Calculations on Cs2AgCu2F7 in I4/mmm with HSE06 yield a calculated minimum direct band gap of 3.94 eV.
Calculations on orthorhombic nickel germanide (Ni₅Ge₂) in Cccm with r²SCAN yield an enthalpy of formation of -0.21 eV atom⁻¹.
With r²SCAN+rVV10, we obtain for luzonite-type InGa₃As₄ (at T = 300 K) a cubic anharmonicity of the forces at classical thermal amplitudes as a percentage of the harmonic term of 17, a Γ_4ph as a percentage of Γ_total for heat-carrying phonons of 11 and a tunnelling contribution as a percentage of thermal conductivity of 1.
With r²SCAN+rVV10, we obtain for monoclinic thallium chromium plutonium selenide (Tl₃CrPu₂Se₆) in C2/m a fully spin-polarised energy range at the top of the valence band of 0.31 eV and an opposite-spin conduction band edge above the CBM of 1.00 eV.
Calculations on Ba2ZnHfS5 in Cmc21 with HSE06 + SOC yield an undoped Seebeck coefficient at 900 K of -732 μV/K.
With r²SCAN, we obtain for tetragonal La₄Au intermetallic in I4/m an enthalpy of formation of -0.35 eV atom⁻¹.
With r²SCAN, we obtain for rhombohedral magnesium cadmium oxide (MgCdO₂) in R3̄m a slope of the VB edge energy vs. temperature at room temperature in a fixed cell of 0.26 meV/K, a VBM ZPR (fixed lattice) of 241 meV and a fixed-lattice ΔE_VBM(300 K) of 275 meV.
Calculations on sulvanite-type Cu3TaSe4 in P-43m with r²SCAN yield an average vibrational frequency of the copper atoms of 131 cm-1, an average vibrational frequency of the tantalum atoms of 160 cm-1 and an average vibrational frequency of the selenium atoms of 165 cm-1.
Calculations on orthorhombic MoCrNi intermetallic in Imma with PET-OMat-S (machine-learned potential) yield a Voigt–Reuss–Hill shear modulus of 95.37 GPa, a polycrystalline Young's modulus (Hill) of 252.0 GPa, a Γ-point frequency of the computational cell's topmost phonon branch of 393.2 cm-1, a Poisson's ratio from the Hill-averaged bulk and shear moduli of 0.321, a longitudinal sound speed in the polycrystalline material of 6.313 km s⁻¹ and a polycrystalline shear wave velocity of 3.239 km s⁻¹.
Calculations on orthorhombic perovskite potassium niobate ((010) biaxial strain, ε = +0.8%) with r²SCAN yield a distance from O to its farthest first-shell neighbor of 2.010 Å and a relative change in the (010) interplanar spacing of -0.413 %.
Calculations on AgPtPuO6 in P-31c with r²SCAN yield an E_above_hull of 120 meV atom⁻¹, an energy of cohesion of 4.54 eV atom⁻¹, a density of 8.80 g/cm³ and a DFT+SOC formation energy of -1.411 eV atom⁻¹.
Calculations on NpO2 in Fm-3m with r²SCAN+U yield a Np-site μ_spin magnitude (incl. SOC) of 2.57 μB and a spin contribution to the total magnetic moment with SOC of 2.87 μB per formula unit.
Calculations on trigonal indium sulfide (In₂S₃) in P3̄m1 with r²SCAN+rVV10 yield a net spin moment of 0.00 μB per atom.
Calculations on chalcopyrite lithium aluminum telluride with r²SCAN+rVV10 yield a density of 4.03 g/cm³, an E_hull (compound itself excluded from the hull) of -56 meV atom⁻¹ and an energy of cohesion of 3.41 eV atom⁻¹.
Calculations on ZrPd5Al in P4/mmm with r²SCAN yield a L* (CIELAB colour) of 82, a redness (a*) of -1, a b* value of -4 and a CIELAB chroma C* of 4.
Calculations on monoclinic manganese indium titanium telluride (MnInTiTe₃) in P2₁/m with r²SCAN+rVV10 yield an E_above_hull of 68 meV atom⁻¹, an energy of cohesion of 3.65 eV atom⁻¹, a density of 6.11 g/cm³ and a DFT+SOC formation energy of -0.554 eV atom⁻¹.
With r²SCAN, we obtain for monoclinic rhodium germanide (RhGe₂) in C2/m an enthalpy of formation of -0.31 eV atom⁻¹.
Calculations on double perovskite LiBa2ReO6 in Fm-3m with r²SCAN shifted to the HSE06 gap yield a n(0) of 2.22, a clamped-ion dielectric permittivity ε(∞) of 4.91, a n at 589 nm of 2.32, a V_d of 15, a lowest photon energy with direct absorption coefficient α_dir ≥ 1 μm⁻¹ of 3.63 eV and a calculated energy difference ΔE (absorption onset minus band gap) of 0.39 eV.
With r²SCAN+rVV10, we obtain for orthorhombic Cs₄Ag₂AsP in Amm2 an enthalpy of formation of -0.47 eV atom⁻¹.
With PBEsol, we obtain for orthorhombic NbMo₂Al₉ intermetallic in Fmmm (remark: without LO-TO splitting) a highest-frequency Γ mode without LO–TO splitting of 403 cm-1.
With PBEsol, we obtain for trigonal La₂STeH₂ in P3̄m1 (+1% strain applied along the [11̄00] axis) a volume per atom of 19.6 Å^3/atom.
Calculations on orthorhombic niobium iridium boride (Nb₂IrB₂) in Immm with r²SCAN yield a niobium electric field gradient (V_zz) of -2.63 ×10²¹ V/m², a Nb-site field-gradient asymmetry parameter of 0.16, a magnitude of C_Q(Nb) of 20.3 MHz, a position of the highest-frequency peak in the niobium NQR spectrum of 3.38 MHz and a boron electric field gradient (V_zz) of -0.31 ×10²¹ V/m².
Calculations on tetragonal Sc₅Ru₄Cd intermetallic in P4/mmm with r²SCAN yield a R at λ = 450 nm of 40 %, a R at λ = 550 nm of 45 %, a R at λ = 633 nm of 41 % and a R at λ = 650 nm of 40 %.
With r²SCAN with the coupling to phonons, we obtain for monoclinic palladium selenide (Pd₃Se₄) in C2/m a Sommerfeld constant γ from r2SCAN of 9.91 mJ/(mol K²).